DFT results

formula  functional  unit cell volume (8 atoms) [Å³]  volume per atom [Å³]
A15 Mo$_{3}$Pt  DFT (r2SCAN)  124.3  15.53